| formula | space group | method | result |
|---|---|---|---|
| NaCuB₂Te₄ | I422 | PET-MAD-S 1.6 (machine-learned potential) | unit-cell volume (Z = 2) 355.6 Å³; volume per atom 22.22 Å³ |
| Ra2HfSnO6 | Fm-3m | r2SCAN meta-GGA | unit-cell volume (40 atoms) 591.2 Å³; volume per atom 14.78 Å³ |